We ran r²SCAN, from the elastic constants on rhombohedral SrZr4(AsO4)6 [R-3] and found that its polycrystalline longitudinal sound velocity is 5.05 km s⁻¹, its polycrystalline transverse sound velocity is 3.09 km s⁻¹ and its Debye temperature θ_D calculated from elastic constants is 398 K.